First-principles data

Crystal, Symmetry, Case, Functional, Result
orthorhombic FeAl2, "Fddd, No. 70", temp. 300 K, r2SCAN meta-GGA, frequency below which phonons contribute 50% of κL in 100 nm grains 150 cm^-1; frequency below which phonons contribute 90% of κL in 100 nm grains 306 cm^-1
hexagonal La3ZnAlS7, "P63, No. 173", temp. 600 K, r2SCAN meta-GGA, frequency below which phonons contribute 50% of κL in 100 nm grains 40 cm^-1; frequency below which phonons contribute 90% of κL in 100 nm grains 112 cm^-1
Sr3CaS4, P4/mmm, at 300 K, r2SCAN+rVV10, frequency below which phonons contribute 50% of κL in 100 nm grains 88 cm^-1; frequency below which phonons contribute 90% of κL in 100 nm grains 147 cm^-1
monoclinic LaBiSe3, "P21/m, No. 11", temp. 600 K, r2SCAN+rVV10, frequency below which phonons contribute 50% of κL in 100 nm grains 38 cm^-1; frequency below which phonons contribute 90% of κL in 100 nm grains 122 cm^-1
MgZr(BO3)2, R-3, at 300 K, r2SCAN meta-GGA, frequency below which phonons contribute 50% of κL in 100 nm grains 118 cm^-1; frequency below which phonons contribute 90% of κL in 100 nm grains 285 cm^-1
Ba2LuInSe5, Cmc21, at 600 K, r2SCAN+rVV10, frequency below which phonons contribute 50% of κL in 100 nm grains 40 cm^-1; frequency below which phonons contribute 90% of κL in 100 nm grains 96 cm^-1
cubic Ba2CePtO6, "Fm-3m, No. 225", temp. 300 K, r2SCAN meta-GGA, frequency below which phonons contribute 50% of κL in 100 nm grains 110 cm^-1; frequency below which phonons contribute 90% of κL in 100 nm grains 283 cm^-1
hexagonal Mg2Sn3O8, "P63mc, No. 186", temp. 300 K, r2SCAN meta-GGA, frequency below which phonons contribute 50% of κL in 100 nm grains 85 cm^-1; frequency below which phonons contribute 90% of κL in 100 nm grains 172 cm^-1
monoclinic Bi3InSn2Se8, "C2/m, No. 12", temp. 300 K, r2SCAN+rVV10, frequency below which phonons contribute 50% of κL in 100 nm grains 31 cm^-1; frequency below which phonons contribute 90% of κL in 100 nm grains 112 cm^-1
Ba5Sm8Mn4O21, I4/m, at 600 K, r2SCAN+U, frequency below which phonons contribute 50% of κL in 100 nm grains 47 cm^-1; frequency below which phonons contribute 90% of κL in 100 nm grains 298 cm^-1
groatite (NaCaMn2(HPO4)2(PO4)), -, temp. 300 K, r2SCAN+U, frequency below which phonons contribute 50% of κL in 100 nm grains 65 cm^-1; frequency below which phonons contribute 90% of κL in 100 nm grains 207 cm^-1
Sr3BiO3Cl3, Pnma, at 300 K, r2SCAN meta-GGA, frequency below which phonons contribute 50% of κL in 100 nm grains 37 cm^-1; frequency below which phonons contribute 90% of κL in 100 nm grains 164 cm^-1
triclinic BaAu2SiSe3S, "P1, No. 1", temp. 300 K, r2SCAN+rVV10, frequency below which phonons contribute 50% of κL in 100 nm grains 30 cm^-1; frequency below which phonons contribute 90% of κL in 100 nm grains 72 cm^-1
monoclinic PdGeSe3, "C2/m, No. 12", temp. 300 K, r2SCAN+rVV10, frequency below which phonons contribute 50% of κL in 100 nm grains 65 cm^-1; frequency below which phonons contribute 90% of κL in 100 nm grains 115 cm^-1
SD-Li2PO2N, -, temp. 300 K, r2SCAN meta-GGA, frequency below which phonons contribute 50% of κL in 100 nm grains 134 cm^-1; frequency below which phonons contribute 90% of κL in 100 nm grains 324 cm^-1
orthorhombic dihydroxyaluminum sodium carbonate, "Imma, No. 74", temp. 300 K, r2SCAN meta-GGA, frequency below which phonons contribute 50% of κL in 100 nm grains 94 cm^-1; frequency below which phonons contribute 90% of κL in 100 nm grains 488 cm^-1
tetragonal Ba2CuO2F2, "I4/mmm, No. 139", temp. 300 K, r2SCAN meta-GGA, frequency below which phonons contribute 50% of κL in 100 nm grains 89 cm^-1; frequency below which phonons contribute 90% of κL in 100 nm grains 299 cm^-1
tetragonal K2Na4Be2O5, "P42/mnm, No. 136", temp. 300 K, r2SCAN meta-GGA, frequency below which phonons contribute 50% of κL in 100 nm grains 69 cm^-1; frequency below which phonons contribute 90% of κL in 100 nm grains 199 cm^-1
tetragonal Cu2BeSiTe4, "I-42m, No. 121", temp. 300 K, r2SCAN+rVV10, frequency below which phonons contribute 50% of κL in 100 nm grains 57 cm^-1; frequency below which phonons contribute 90% of κL in 100 nm grains 94 cm^-1
orthorhombic K2LaCl5, "Pnma, No. 62", temp. 300 K, r2SCAN+rVV10, frequency below which phonons contribute 50% of κL in 100 nm grains 35 cm^-1; frequency below which phonons contribute 90% of κL in 100 nm grains 110 cm^-1
tetragonal silver lanthanum molybdate, "I-4, No. 82", temp. 300 K, r2SCAN meta-GGA, frequency below which phonons contribute 50% of κL in 100 nm grains 54 cm^-1; frequency below which phonons contribute 90% of κL in 100 nm grains 328 cm^-1
In2TeO6, Pnnm, at 600 K, r2SCAN meta-GGA, frequency below which phonons contribute 50% of κL in 100 nm grains 73 cm^-1; frequency below which phonons contribute 90% of κL in 100 nm grains 161 cm^-1
rhombohedral Y3O3Se, "R-3, No. 148", temp. 600 K, r2SCAN meta-GGA, frequency below which phonons contribute 50% of κL in 100 nm grains 79 cm^-1; frequency below which phonons contribute 90% of κL in 100 nm grains 154 cm^-1
orthorhombic Cu3TaSe2S2, "Cmm2, No. 35", temp. 300 K, r2SCAN meta-GGA, frequency below which phonons contribute 50% of κL in 100 nm grains 49 cm^-1; frequency below which phonons contribute 90% of κL in 100 nm grains 73 cm^-1
Ca2ThSi8O20, I422, at 300 K, r2SCAN meta-GGA, frequency below which phonons contribute 90% of κL in 100 nm grains 625 cm^-1
orthorhombic MnGa2TeO8, "Cmmm, No. 65", temp. 300 K, r2SCAN+U, frequency below which phonons contribute 50% of κL in 100 nm grains 146 cm^-1; frequency below which phonons contribute 90% of κL in 100 nm grains 333 cm^-1
triclinic magnesium pyrosulfate, "P-1, No. 2", temp. 300 K, r2SCAN meta-GGA, frequency below which phonons contribute 50% of κL in 100 nm grains 72 cm^-1
monoclinic Zn2Ge2As3P, "C2, No. 5", temp. 600 K, r2SCAN meta-GGA, frequency below which phonons contribute 50% of κL in 100 nm grains 64 cm^-1; frequency below which phonons contribute 90% of κL in 100 nm grains 137 cm^-1
orthorhombic potassium thioantimonate, -, temp. 300 K, r2SCAN+rVV10, frequency below which phonons contribute 50% of κL in 100 nm grains 50 cm^-1; frequency below which phonons contribute 90% of κL in 100 nm grains 143 cm^-1